Simulation summary

| compound | symmetry | case | method | theoretical electronic band gap [eV] |
|---|---|---|---|---|
| tetragonal CoIrLu$_{2}$ | P4/mmm | under 5 GPa pressure | r²SCAN | 0.00 |
| rhombohedral AsMg$_{2}$Pt$_{3}$ | R$\bar{3}$m | - | rev-vdW-DF2 | 0.00 |